Computed values

compound & symmetry & system & method & Sommerfeld coefficient γ (r2SCAN, SOC-corrected where applicable) [mJ/(mol K²)] \\
\hline
Sc6CN2 & C2/m & - & r2SCAN with the coupling to phonons & 13.61 \\
TcMo2C & R-3m & spin-orbit: if heavy & r2SCAN with the coupling to phonons & 15.43 \\
Co2CaSi2 & I4/mmm & - & r2SCAN with the coupling to phonons & 4.32 \\